r2SCAN+rVV10 gives amorphous La-Hf-Pb-O (cation ratio La:Hf:Pb = 50:40:10) (remark: a learned potential made the glass; this method failed its lab check; its conductivities tend to be low) an Allen–Feldman κ at 600 K of 0.791 W/mK.